DFT (r2SCAN) run on KZn4SbAs2 (P4/mmm) finished: magnetic moment per formula unit = 0.00 μB
DFT (r2SCAN) run on Fe2TiGe (P4/mmm) finished: net moment per formula unit = 4.34 μB
vdW-DF3-opt2 run on ThTe2I2 (C2/m) finished: net moment per formula unit = 0.00 μB
DFT-LDA run on RuRhCo2 (P3m1) (remark: another spin order may be lower) finished: net moment = 2.68 μB/formula unit
r2SCAN+rVV10 run on Pb3Bi2Te6 (P3112) finished: net magnetic moment = 0.00 μB/formula unit
DFT (r2SCAN) run on SrAl2O4 (strontium monoaluminate) (C2) finished: magnetic moment = 0.00 μB per formula unit
DFT (r2SCAN) run on PtSi3 (I4mm) finished: magnetic moment = 0.00 μB per formula unit
r2SCAN+rVV10 run on MgTe (magnesium telluride) (F-43m) finished: magnetic moment = 0.00 μB per formula unit
DFT (PBEsol) run on Co3P2O8 (Cmce) (remark: other calculations of this phase find no net moment) finished: net moment = 9.00 μB/formula unit
DFT (r2SCAN) run on GdAu (Cmcm) finished: magnetic moment = 0.00 μB per formula unit
DFT (r2SCAN) run on Ru5Ni2Sn4 (P3m1) (remark: another spin order may be lower) finished: net magnetic moment = 2.80 μB per formula unit
DFT (r2SCAN) run on LiVS2 (P-3m1) finished: total spin moment per formula unit = 0.00 μB
DFT (r2SCAN) run on Ta3Ru2 (R-3m) finished: total spin moment per formula unit = 0.00 μB
r2SCAN+rVV10 run on ThPbSb (P4/nmm) finished: net magnetic moment = 0.00 μB per formula unit
DFT (r2SCAN) run on MgFePd2 (P4/mmm) finished: magnetic moment = 0.00 μB/formula unit
DFT (r2SCAN) run on Sr3CaTi4O12 (C2) finished: net moment = 0.00 μB/formula unit